Calculated properties

[r²SCAN] Sr₂In₃ (Fdd2): principal component of the electric field gradient at the strontium site = -0.77 ×10²¹ V/m², (Vxx − Vyy)/Vzz at the Sr site = 0.85, magnitude of CQ(Sr) = 5.68 MHz, highest ν_NQR(Sr) = 0.889 MHz
[r²SCAN+rVV10] Ba₂SiS₄ (P2₁/m): principal component of the electric field gradient at the silicon site = 0.56 ×10²¹ V/m², (Vxx − Vyy)/Vzz at the Si site = 0.83
[r²SCAN] perovskite BiRhO₃: principal component of the electric field gradient at the bismuth site = -14.8 ×10²¹ V/m², (Vxx − Vyy)/Vzz at the Bi site = 0.66, magnitude of CQ(Bi) = 151 MHz, highest ν_NQR(Bi) = 24.2 MHz, principal component of the electric field gradient at the rhodium site = -2.93 ×10²¹ V/m², (Vxx − Vyy)/Vzz at the Rh site = 0.45
[r²SCAN] Pt₂Te (P6₃/mmc): principal component of the electric field gradient at the tellurium site = -2.20 ×10²¹ V/m², (Vxx − Vyy)/Vzz at the Te site = 0.00
[r²SCAN] γ-MgH₂: principal component of the electric field gradient at the magnesium site = -0.33 ×10²¹ V/m², (Vxx − Vyy)/Vzz at the Mg site = 0.49, magnitude of CQ(Mg) = 1.58 MHz, highest ν_NQR(Mg) = 0.455 MHz, principal component of the electric field gradient at the hydrogen site = -0.52 ×10²¹ V/m², (Vxx − Vyy)/Vzz at the H site = 0.71
[r²SCAN+U+rVV10] FeV16O41 (Pmm2): principal component of the electric field gradient at the iron site = -15.2 ×10²¹ V/m², (Vxx − Vyy)/Vzz at the Fe site = 0.30
[r²SCAN] CaRh₂Ga (P6₃/mmc): principal component of the electric field gradient at the rhodium site = -8.57 ×10²¹ V/m², (Vxx − Vyy)/Vzz at the Rh site = 0.07
[r²SCAN] WNi3Rh4 (Pmma): principal component of the electric field gradient at the tungsten site = 3.19 ×10²¹ V/m², (Vxx − Vyy)/Vzz at the W site = 0.69
[r²SCAN] Ce4RuPt3 (Pmm2): principal component of the electric field gradient at the ruthenium site = 9.69 ×10²¹ V/m², (Vxx − Vyy)/Vzz at the Ru site = 0.87, magnitude of CQ(Ru) = 108 MHz, highest ν_NQR(Ru) = 29.1 MHz
[r²SCAN+U+rVV10] Tl₂Cu₃(AsF₆)F₆ (R3̄m): principal component of the electric field gradient at the arsenic site = 0.05 ×10²¹ V/m², (Vxx − Vyy)/Vzz at the As site = 0.00, magnitude of CQ(As) = 0.360 MHz, highest ν_NQR(As) = 0.180 MHz
[r²SCAN] BaBiF₆ (P4₂/mcm): principal component of the electric field gradient at the barium site = 7.05 ×10²¹ V/m², (Vxx − Vyy)/Vzz at the Ba site = 0.00, magnitude of CQ(Ba) = 40.2 MHz, highest ν_NQR(Ba) = 20.1 MHz, principal component of the electric field gradient at the bismuth site = -11.0 ×10²¹ V/m², (Vxx − Vyy)/Vzz at the Bi site = 0.49
[r²SCAN] Ti₃Ru₂Au (P4/mmm): principal component of the electric field gradient at the ruthenium site = 2.21 ×10²¹ V/m², (Vxx − Vyy)/Vzz at the Ru site = 0.00, magnitude of CQ(Ru) = 24.5 MHz, highest ν_NQR(Ru) = 7.36 MHz
[r²SCAN] YMg₃Zn₄ (P4/mmm): principal component of the electric field gradient at the yttrium site = -1.86 ×10²¹ V/m², (Vxx − Vyy)/Vzz at the Y site = 0.00, principal component of the electric field gradient at the zinc site = 1.09 ×10²¹ V/m², (Vxx − Vyy)/Vzz at the Zn site = 0.06, magnitude of CQ(Zn) = 3.23 MHz, highest ν_NQR(Zn) = 0.967 MHz
[r²SCAN] Sc2RuZn3 (P63/mmc): principal component of the electric field gradient at the scandium site = 1.91 ×10²¹ V/m², (Vxx − Vyy)/Vzz at the Sc site = 0.00, magnitude of CQ(Sc) = 10.2 MHz, highest ν_NQR(Sc) = 2.18 MHz, principal component of the electric field gradient at the ruthenium site = -5.33 ×10²¹ V/m², (Vxx − Vyy)/Vzz at the Ru site = 0.00
[r²SCAN] ZrRhZn₂ (Pmmn): principal component of the electric field gradient at the zirconium site = 7.95 ×10²¹ V/m², (Vxx − Vyy)/Vzz at the Zr site = 0.42, magnitude of CQ(Zr) = 33.8 MHz, highest ν_NQR(Zr) = 9.82 MHz, principal component of the electric field gradient at the rhodium site = 3.30 ×10²¹ V/m², (Vxx − Vyy)/Vzz at the Rh site = 0.31
[r²SCAN] NiCu (I4₁/amd): principal component of the electric field gradient at the nickel site = 1.09 ×10²¹ V/m², (Vxx − Vyy)/Vzz at the Ni site = 0.00, magnitude of CQ(Ni) = 4.28 MHz, highest ν_NQR(Ni) = 2.14 MHz, principal component of the electric field gradient at the copper site = 0.80 ×10²¹ V/m², (Vxx − Vyy)/Vzz at the Cu site = 0.00